Calculated properties

Task: estimate the r²SCAN result for CuPt2Mg3La3 in P-62m, hexagonal.
Answer: λe-ph 0.48, percentage of the electron-phonon coupling constant λ from the three lowest branches 18 %, SC transition temperature (Tc) 0.59 K, superconducting critical temperature Tc (anisotropic calculation) 0.61 K, superconducting transition temperature from the McMillan formula 0.67 K and Tc^AD 0.69 K

Q: What does PBEsol+DMFT give for CoPb2O2Cl2 in I4/mmm, tetragonal?
A: The largest screened d-shell local moment in the paramagnetic phase is 2.861 μ_B and the largest instantaneous d-electron local moment is 2.890 μ_B.

Q: What does r²SCAN give for fcc Nd in Fm-3m?
A: The plasma energy ħω_p is 5.01 eV, the root mean square (RMS) electron velocity on the Fermi surface is 5.17 ×10⁵ m/s and the resistivity–mean free path product (ρλ) is 10.2 ×10⁻¹⁶ Ω m².

Task: estimate the r²SCAN result for L10 RhV.
Answer: bulk elastic modulus 254 GPa

Q: What does r²SCAN give for Zr7Sr2O16 in R-3, rhombohedral?
A: The shear modulus is 92 GPa and the modulus of elasticity is 237 GPa.

Task: estimate the r2SCAN+rVV10 result for the IrSi(011)/rhombohedral InSe(0001) interface.
Answer: closest atomic contact across the interface 2.58 Å and interfacial dipole shift 0.48 eV

Task: estimate the Boltzmann equation in the hybrid HSE06 result for BeB2CN4 in I-42m, tetragonal (temperature: 300, grain: 20).
Answer: average lattice thermal conductivity at 300 K from the Boltzmann transport equation (HSE06) 614.10 W/(m·K), κL along the lowest-κ direction at 300 K (HSE06, BTE) 608.58 W/(m·K), κL anisotropy (max/min) at 300 K from the HSE06 phonon BTE 1.03, phonon ⟨Γ/ω⟩ at 300 K (HSE06, BTE) 0.05 %, wave-like tunneling fraction of κL at 300 K from the Boltzmann transport equation with HSE06 0.05 % and HSE06 mean lattice thermal conductivity κ_lat at 300 K including boundary scattering in 20 nm grains 47.8 W/(m·K)

Task: estimate the SevenNet-0 (machine-learned potential) result for Zn2Pt3Mg3 in Immm, orthorhombic.
Answer: lowest ω_opt(Γ) (< 0 if imaginary) 61.23 cm-1

Q: What does r²SCAN give for IrMnTi4 in P4/mmm, tetragonal?
A: The MFA critical temperature Tc is 526 K, the Weiss temperature θW is 501 K and the bandwidth of the spin-wave dispersion is 394 meV.

Q: What does r²SCAN give for Zn3Pt2Ca2 in C2/m, monoclinic?
A: The reflectance dip wavelength is 410 nm and the reflectivity at the dip wavelength is 38 %.

Q: What does r2SCAN+rVV10 give for Cs3PrAc2Se6 in C2/m?
A: The formation energy from the elements is -2.07 eV atom⁻¹.

Task: estimate the r2SCAN+D4 result for As2TeS6 in C2/m, monoclinic.
Answer: energy barrier for interlayer sliding 1.78 meV/Å^2 and interlayer sliding barrier (at the harder gap if there are two) 1.78 meV/Å^2

Task: estimate the r²SCAN result for Ti2AsN in R3m, rhombohedral.
Answer: elastic constant C11 333 GPa, elastic constant C12 95.7 GPa, elastic constant C13 125 GPa, elastic constant C33 374 GPa, elastic constant C44 148 GPa and elastic constant C14 -0.2 GPa

Task: estimate the r2SCAN+U+rVV10 result for FeTlBr4 in I41/amd, tetragonal.
Answer: modulus of the Fe atomic spin moment with SO coupling 3.87 μ_B

Q: What does r²SCAN give for Pd3MgSr2As4 in P-4m2, tetragonal?
A: The imaginary part of the interband dielectric function at 0.5 eV is 53, the imaginary part of the interband dielectric function at 0.75 eV is 39, the imaginary part of the interband dielectric function at 1 eV is 25, the imaginary part of the interband dielectric function at 1.25 eV is 22, the imaginary part of the interband dielectric function at 1.5 eV is 11 and the imaginary part of the interband dielectric function at 2 eV is 5.2.

Q: What does HSE06 with spin–orbit coupling give for the Al0.9375Ga0.0625As0.375P0.625/AlAsP (P fraction 0.75) interface, (001) orientation, at the in-plane lattice constant of GaP?
A: The conduction-band offset (AlAs0.25P0.75 minus Al0.9375Ga0.0625As0.375P0.625) is -0.0683 eV, the valence-band offset (Al0.9375Ga0.0625As0.375P0.625 minus AlAs0.25P0.75) is 0.135 eV, the calculated energy gap of Al0.9375Ga0.0625As0.375P0.625 is 1.91 eV and the calculated energy gap of AlAs0.25P0.75 is 1.98 eV.

Task: estimate the r2SCAN with HSE06 band edges result for a Zr substitutional on Y (ZrY) in CuY3GeS7 in P63, hexagonal.
Answer: number of unpaired electrons in the +1 charge state 0.00, number of unpaired electrons in the 0 charge state 1 and number of unpaired electrons in the -3 charge state 0.00

Q: What does r²SCAN give for In2K2Te3 in C2/m, monoclinic?
A: The high-frequency dielectric constant ε∞ (r2SCAN) is 6.01.

Q: What does r2SCAN with spin–orbit coupling give for p-type conduction in TiRu2Si in Fm-3m, cubic (remark: The undoped crystal's own electrons and holes change the coefficient by 10 μV/K or more up to 10¹⁹ per cm³ at 300 K, up to 10¹⁹ at 600 K and up to 10²⁰ at 900 K, and the second set's often at heavier doping and lower temperature too. Those values hang on the gap, and on giving electrons and holes the same relaxation time. HSE06 gives these bands a gap of 0.71 eV)?
A: The S at carrier concentration 1e+18 cm⁻³ and T = 900 K is 42 μV K⁻¹, the S at carrier concentration 1e+19 cm⁻³ and T = 900 K is 62 μV K⁻¹ and the S at carrier concentration 1e+20 cm⁻³ and T = 900 K is 138 μV K⁻¹.

Q: What does PBE0 give for GaMgSiN3 in Cc, monoclinic?
A: The calculated Eg is 5.70 eV.

Task: estimate the PBEsol result for CuInTe2 in R3m.
Answer: lowest ω_opt(Γ) (< 0 if imaginary) 30.85 cm-1, mean κ_lat (T = 300 K) 6.133 W/(m·K), lattice thermal conductivity κ⊥ (normal to c) at 300 K 6.855 W/(m·K), κL,c(300 K) 4.689 W/(m·K) and direction-averaged lattice contribution to the thermal conductivity at 300 K with every element isotopically pure 6.194 W/(m·K)
Measurements on CuInTe2 (chalcopyrite, I-42d) find a thermal conductivity of 4.9 W/(m K) (300 K).

Task: estimate the r2SCAN+rVV10 result for the Ir(111)/PbTe(100) interface (remark: this method failed a lab check: work of separation).
Answer: interface separation energy 1.93 J/m^2

Q: What does r2SCAN+rVV10 give for SbSe in P-3m1?
A: The N(EF) with SOC is 0.05 per eV per atom.

Task: estimate the r2SCAN+U result for CuAgTl2F8 in P-1, triclinic.
Answer: N(EF) with SOC 0.11 per eV per atom